Computed values

At the DFT-r2SCAN level, Ni9Zn2Sn (space group P4/mmm) shows a magnetisation of 0.28 T and a spin polarisation at Fermi level of -63 %.
At the DFT-r2SCAN level, La3ScGa2 (space group Ibam, no. 72) shows a magnetisation of 0.14 T and a spin polarisation at Fermi level of 70 %.
According to DFT-r2SCAN, Ni8Au (space group I4/mmm, no. 139) has a magnetisation of 0.66 T and a spin polarisation at Fermi level of -78 %.
According to DFT-r2SCAN, Ti6GaC3 (space group P21/m, no. 11) has a magnetisation of 0.039 T and a spin polarisation at Fermi level of 8 %.
At the r2SCAN+rVV10 level, Cs2Pd3US6 (space group Fmmm, no. 69) shows a magnetisation of 0.074 T.
At the DFT-r2SCAN level, Fe3Pt5 (space group C2/c, no. 15) shows a magnetisation of 1.19 T and a spin polarisation at Fermi level of -47 %.
At the DFT-r2SCAN level, SrFeAl3 (space group Pm-3m, no. 221) shows a magnetisation of 0.11 T and a spin polarisation at Fermi level of 52 %.
At the DFT-r2SCAN level, RbPuP2S7 (space group P21/c) shows a magnetisation of 0.21 T.
At the DFT-r2SCAN level, CeYS2 (space group R-3m, no. 166) shows a magnetisation of 0.16 T and a spin polarisation at Fermi level of 22 %.
At the DFT-r2SCAN level, ZrCrAl (space group Imma, no. 74) shows a magnetisation of 0.22 T and a spin polarisation at Fermi level of 23 %.
According to r2SCAN+U, Yb2NiIrO6 (space group C2/m, no. 12) has a magnetisation of 0.10 T and a spin polarisation at Fermi level of -100 %.
At the DFT-r2SCAN level, YCo3H2 (space group R-3m, no. 166) shows a magnetisation of 0.65 T and a spin polarisation at Fermi level of -39 %.
According to DFT-r2SCAN, Ti6InBi (space group Pm-3, no. 200) has a magnetisation of 0.54 T and a spin polarisation at Fermi level of -7 %.
According to DFT-r2SCAN, LaY2Ir (space group Pnma, no. 62) has a magnetisation of 0.035 T and a spin polarisation at Fermi level of 13 %.
At the DFT-r2SCAN level, Co2Rh4Pt3 (space group C2/m, no. 12) shows a magnetisation of 0.71 T and a spin polarisation at Fermi level of -12 %.
According to r2SCAN+U, BaPuTi2O6 (space group P4/mmm, no. 123) has a magnetisation of 0.56 T and a spin polarisation at Fermi level of 100 %.
According to r2SCAN+U, MnGaMoO6 (space group P42nm, no. 102) has a magnetisation of 0.51 T.
According to r2SCAN+U, BaCoRuO5 (space group P-1, no. 2) has a magnetisation of 0.11 T.
At the DFT-r2SCAN level, LaMnC2 (space group Amm2) shows a magnetisation of 0.46 T and a spin polarisation at Fermi level of 19 %.
According to r2SCAN+U+rVV10, InCrCl4 (space group C2/c) has a magnetisation of 0.22 T.
At the DFT-r2SCAN level, Sc2WCo5B2 (space group P4/mbm, no. 127) shows a magnetisation of 0.31 T and a spin polarisation at Fermi level of 77 %.
According to DFT-r2SCAN, Sc3Te (space group P4/mmm, no. 123) has a magnetisation of 0.004 T and a spin polarisation at Fermi level of -19 %.
At the DFT-r2SCAN level, LaY2Fe9 (space group R-3m) shows a magnetisation of 1.17 T and a spin polarisation at Fermi level of -66 %.
At the DFT-r2SCAN level, Ti8Bi2Te (space group C2/m) shows a magnetisation of 0.10 T and a spin polarisation at Fermi level of 11 %.